LaCdGa2Al4 in P4/mmm; MACE-MPA-0 (machine-learned potential) (remark: doubtful: it relaxed to a cell whose proportions differ from the given one's by over 8%); unit cell volume: 164.2 Å³; number of formula units Z: 1; volume per atom: 20.53 Å³
ZrCuBi in F-43m; PBE; unit cell volume: 267.0 Å³; number of formula units Z: 4
MoIr3Si5 in P3m1; PET-OMat-S (machine-learned potential); unit cell volume: 144.1 Å³; number of atoms in the cell: 9
CsBeSb in I4/mmm; r²SCAN+rVV10; unit cell volume: 916.3 Å³; number of formula units Z: 8
Sr2AlVO6 in Fm-3m; r²SCAN+rVV10; unit cell volume (Z = 4): 434.0 Å³
PdPt2S6 in P3m1; r²SCAN+rVV10; unit cell volume: 170.6 Å³; number of atoms in the cell: 9
BiSbS3 in C2/m; PET-OMAD-S+D3(BJ) (machine-learned potential); unit cell volume: 464.5 Å³; number of formula units Z: 4; volume per atom: 23.22 Å³
NbNi6Cd in P4/mmm; r²SCAN+rVV10; unit cell volume (Z = 1): 96.77 Å³